{"formula": "rhombohedral BaTiO3", "case": "Ta-on-Ti substitution", "xc": "r²SCAN with HSE06 band edges", "remark": "further charges may be stable", "donor level (1+/0) above Ev [eV]": 3.53, "donor level (1+/0) below Ec [eV]": 0.43}
{"formula": "Cu2GaAlO4", "sg": "P-3m1", "case": "Cu on Ga's site", "xc": "HSE", "remark": "further charges may be stable", "acceptor level (0/1−) above Ev [eV]": 0.56, "acceptor level (0/1−) below Ec [eV]": 2.33}
{"formula": "Y2Se3", "sg": "Fddd", "case": "Ca-on-Y substitution, 16g site at (0.12, 0.12, 0.38)", "xc": "HSE", "acceptor level (0/1−) above Ev [eV]": 0.04, "acceptor level (0/1−) below Ec [eV]": 2.03}
{"formula": "MgZn2O3", "sg": "Imm2", "case": "native Zn interstitial", "xc": "r²SCAN with HSE06 band edges", "remark": "further charges may be stable", "double donor level (2+/1+) above Ev [eV]": 3.09}
{"formula": "Cd2ZnSe3", "sg": "Imm2", "case": "vacancy on the Cd sublattice", "xc": "HSE", "remark": "further charges may be stable", "transition level (2+/0) above Ev [eV]": 0.44, "transition level (2+/0) below Ec [eV]": 1.27, "transition level (0/2−) above Ev [eV]": 0.65, "transition level (0/2−) below Ec [eV]": 1.06}
{"formula": "orthorhombic inverse perovskite Sr3SiO", "case": "Li-on-Sr substitution, Wyckoff position 8d at (0.22, 0.03, 0.72)", "xc": "DD-RSH-CAM", "acceptor level (0/1−) above Ev [eV]": 0.00, "acceptor level (0/1−) below Ec [eV]": 0.65}
{"formula": "BaV2TeO8", "sg": "P21/c", "case": "La-on-Ba substitution", "xc": "r²SCAN with HSE06 band edges", "remark": "further charges may be stable", "donor level (1+/0) above Ev [eV]": 2.54, "donor level (1+/0) below Ec [eV]": 1.34}
{"formula": "β-Si3N4", "sg": "P63/m", "case": "Hf on Si's site next to Hf on Si's site", "xc": "r²SCAN", "acceptor level (0/1−) above Ev [eV]": 3.52, "double acceptor level (1−/2−) above Ev [eV]": 4.25}
{"formula": "Ga2TeS4", "sg": "I4/m", "case": "O-on-S substitution", "xc": "r²SCAN+rVV10 with HSE06 band edges", "remark": "further charges may be stable", "donor level (1+/0) above Ev [eV]": 0.04, "donor level (1+/0) below Ec [eV]": 2.54}
{"formula": "AgMg2GaS4", "sg": "I-42m", "case": "Ag vacancy", "xc": "r²SCAN with HSE06 band edges", "remark": "further charges may be stable", "acceptor level (0/1−) above Ev [eV]": 0.57, "acceptor level (0/1−) below Ec [eV]": 2.70}
{"formula": "Lu3Ga5O12 garnet", "case": "native Lu interstitial", "xc": "r²SCAN with HSE06 band edges", "donor level (1+/0) above Ev [eV]": 5.18, "donor level (1+/0) below Ec [eV]": 0.02}
{"formula": "Y3O4Br", "sg": "Cmcm", "case": "Se-on-Br substitution", "xc": "DD-RSH-CAM", "donor level (1+/0) above Ev [eV]": 1.44, "donor level (1+/0) below Ec [eV]": 5.75, "acceptor level (0/1−) above Ev [eV]": 2.93, "acceptor level (0/1−) below Ec [eV]": 4.26}
{"formula": "Ta4Co5As5", "sg": "I-4", "case": "O-on-As substitution, multiplicity 2, Wyckoff letter c, fractional position 0, 0.5, 0.25", "xc": "r²SCAN with HSE06 band edges", "donor level (1+/0) above Ev [eV]": 0.79, "donor level (1+/0) below Ec [eV]": 1.10, "acceptor level (0/1−) above Ev [eV]": 0.93, "acceptor level (0/1−) below Ec [eV]": 0.96, "double acceptor level (1−/2−) above Ev [eV]": 1.73, "double acceptor level (1−/2−) below Ec [eV]": 0.15}
{"formula": "anatase (TiO2)", "case": "Y–Mg defect pair (Y(Ti)–Mg(Ti))", "xc": "r²SCAN", "remark": "the host may rearrange around Mg_Ti–Y_Ti(+1); a lower state of Mg_Ti–Y_Ti(+1) may be missing; the host may rearrange around Mg_Ti–Y_Ti(0)", "donor level (1+/0) above Ev [eV]": 0.14}
{"formula": "Cu2HgGeSe2S2", "sg": "C2", "case": "interstitial H", "xc": "r²SCAN with HSE06 band edges", "donor level (1+/0) above Ev [eV]": 0.75, "donor level (1+/0) below Ec [eV]": 0.01}
{"formula": "TiSn7O16", "sg": "Immm", "case": "F-on-O substitution, 8l Wyckoff site, x = 0, y = 0.19, z = 0.12", "xc": "r²SCAN with HSE06 band edges", "remark": "further charges may be stable", "donor level (1+/0) above Ev [eV]": 2.75, "donor level (1+/0) below Ec [eV]": 0.63}